Computed values

Q: What does r2SCAN meta-GGA give for monoclinic In$_4$HgSeTe$_2$ [P2/m]?
A: The mean Te–neighbor distance (6 nearest neighbors) is 3.133 angstrom.